Simulation summary

Task: estimate the r2SCAN result for NaCrF6 (Fm-3m).
Answer: unit cell volume 519.2 Å³ and number of atoms in the cell 32

Q: What does PBE0-1/3 give for In1 Li1 Se1 Sn1 Te3 (No. 1)?
A: The unit cell volume is 232.5 Å³ and the number of atoms in the cell is 7.